DFT results

NaAuSe2 (P21/c), electron transport by r2SCAN with spin–orbit coupling (remark: The undoped crystal's own electrons and holes change the coefficient by 10 μV/K or more up to 10¹⁸ per cm³ at 900 K, and the second set's often at heavier doping and lower temperature too. Those values hang on the gap, and on giving electrons and holes the same relaxation time. r2SCAN usually makes a gap too narrow. HSE06 gives these bands a gap of 1.56 eV) → Seebeck coefficient at 600 K (doping 1e+18 per cm³) -726 μV/K, Seebeck coefficient at 600 K (doping 1e+19 per cm³) -528 μV/K, Seebeck coefficient at 600 K (doping 1e+20 per cm³) -330 μV/K, Seebeck coefficient at 600 K (doping 1e+21 per cm³) -138 μV/K
Mg2Zn3Al (R-3m) by DFT (r2SCAN) → bulk modulus 72 GPa
Cs2ReF6 (Fm-3m) by hybrid DFT (HSE06) → calculated band gap 4.2 eV
LiYF4 (I41/a), temp. 600 K by DFT (r2SCAN) → median free path (heat carriers) 13 nm, median speed (heat carriers) 2.8 km/s, median lifetime (heat carriers) 3.8 ps
Sr8AgGa2 (Cm) by DFT (r2SCAN) → net magnetic moment 0.1 μB per atom
BiSbTe (P3m1) by r2SCAN+rVV10 → bulk modulus 37 GPa
PdSO3 (P21/m) by r2SCAN+rVV10 → mean Bader charge (Pd) 0.86 e, mean Bader charge (S) 2.97 e, mean Bader charge (O) -1.28 e
V5Zn (Cmmm) by DFT (r2SCAN) → states at the Fermi level per eV per atom of its element (V 3d) 1.25, states at the Fermi level per eV per atom of its element (Zn 3d) 0.017
Sc2O3 (R-3) by DFT (r2SCAN) → electron density of states mass 5.0 m_e, effective density of conduction states at 300 K 2.8e+20 per cm³, distance to the next conduction band 0.47 eV, hole mass 3.1 m_e, hole density of states mass 12 m_e, effective density of valence states at 300 K 1.1e+21 per cm³
Fr2RbGdF6 (Fm-3m) by DFT (r2SCAN) → energy above hull 0.0 meV/atom, density 5.69 g/cm³, formation energy with spin-orbit coupling -3.492 eV/atom
corundum (Al2O3), Y_Al-N_O complex by hybrid DFT (HSE06) → binding energy (positive if they attract) (Fermi level at mid-gap) -0.23 eV, binding energy (positive if they attract) (Fermi level at the conduction band's bottom) -0.23 eV, binding energy (positive if they attract) (between neutral defects) 0.11 eV
amorphous TiO2, Ca on Ti's site, mean over sites by hybrid DFT (HSE06) (remark: this method missed its lab check; a learned potential made the glass; only 1 of 6 sites gave a value) → vertical level above valence band (charge -2 to -1) 0.11 eV, vertical level below conduction band (charge -2 to -1) 4.16 eV
C12H8CuN2O4 (Cc) by r2SCAN+rVV10 → nearest neighbours (H–C) 1.08 Å, nearest neighbours (C–O) 1.23 Å, nearest neighbours (N–C) 1.34 Å, nearest neighbours (C–C) 1.38 Å, nearest neighbours (Cu–O) 1.97 Å
Ti5Co (P4/mmm) by DFT (PBEsol) → transverse speed of sound in a polycrystal 3.074 km/s, elastic Debye temperature 413.8 K
Sc6As2Te3S (C2/m) by DFT (r2SCAN) → elastic constant (C46) -7.4 GPa
beta-LiGaO2, valence-band holes by r2SCAN with spin–orbit coupling → Seebeck coefficient at 300 K (doping 1e+18 per cm³) 607 μV/K, Seebeck coefficient at 300 K (doping 1e+19 per cm³) 410 μV/K, Seebeck coefficient at 300 K (doping 1e+20 per cm³) 226 μV/K, Seebeck coefficient at 300 K (doping 1e+21 per cm³) 112 μV/K
ordered Sn0.5Ge0.5Se (Pmn21) by r2SCAN+rVV10 → mean on site force constant (Sn) 77 N/m, mean on site force constant (Ge) 82 N/m, mean on site force constant (Se) 90 N/m
ordered CdSiAs0.5P1.5 (100) (C2), terminated by a half-occupied layer of P, with CdSi beneath, from the bulk band edges by DFT (r2SCAN) → surface ionization energy 5.8 eV
ordered Cd0.4Hg0.6S0.4Te0.6 (Cm) by DFT (r2SCAN) → volume 31 Å³ per atom
C20H8CoN6S8 (P-1) by hybrid DFT (HSE06) → calculated band gap 1.2 eV
Ba2Ir2Sn2N (C2/m) by DFT (r2SCAN) → field gradient Vzz (N) -1.82 ×10²¹ V/m², field gradient's asymmetry (N) 0.11, quadrupole coupling size (N) 0.900 MHz, highest NQR line (N) 0.700 MHz
Sc4Co3Sb4 (Pm) by DFT (r2SCAN) → states at the Fermi level 0.31 per eV per atom
ordered CsKSn0.5Ge0.5F6 (C2) by DD-r2SCANH → calculated band gap 12.0 eV
BiZr2O2 (001) (I4/mmm), terminated by a half-occupied layer of Bi, with Zr beneath by DFT (r2SCAN) → outer atoms move out from slab middle (Bi) 0.16 Å
La2PdPt3Ga4 (P-4m2) by DFT (r2SCAN) → resistivity times mean free path along worst axis 38.5 ×10⁻¹⁶ Ω m²
Zr3WN6 (Cmc21) by hybrid DFT (HSE06) → calculated band gap 2.6 eV
Y3Hf3CoTe2 (P-62m) by DFT (r2SCAN) → electrons per atom (filled shells, Te 5s) 1.6, band centre from the Fermi level (filled shells, Te 5s) -12.82 eV, electrons per atom (filled shells, Te 5p) 4.4, band centre from the Fermi level (filled shells, Te 5p) -4.63 eV
Mg4NiRh (Cmmm), -3% biaxial strain parallel to (010) by PET-OMat-S (machine-learned potential) → lowest optical phonon at the zone centre (negative if imaginary) 125.8 cm⁻¹
Rb3KHg2F9 (P-3m1) by DFT (r2SCAN) → mean field temperature 307 K, Curie Weiss temperature 272 K
RbH2I3 (P-1) by r2SCAN+rVV10 → calculated least direct gap with spin-orbit coupling 4.07 eV
Pb2ZrTiO6 (P4/mmm) by hybrid DFT (HSE06) → calculated smallest direct gap 2.885 eV, median energy of the optical transitions 7.099 eV
MgS2O7 (P-1), temp. 300 K by DFT (r2SCAN) → frequency below which heat is carried (50%) 61 cm-1